Computed values

crystal  symmetry  method  result
InSbTe<sub>3</sub>  No. 160  r²SCAN+rVV10  calculated density 6.40 g cm⁻³; cohesive energy 2.85 eV/atom
Bi2 Mg1 Sn1  I-42d, no. 122  r2SCAN meta-GGA  calculated density 6.16 g cm⁻³; density of states at the Fermi energy 0.003 per eV per atom
UMoC2  Pnma  GGA-PBEsol  calculated density 12.20 g cm⁻³; E<sub>hull</sub> (compound itself excluded from the hull) -142 meV per atom; density of states at the Fermi energy 0.58 per eV per atom
BaNi<sub>2</sub>O<sub>3</sub>  No. 141  r²SCAN+U  calculated density 6.25 g cm⁻³; E<sub>hull</sub> (compound itself excluded from the hull) 148 meV per atom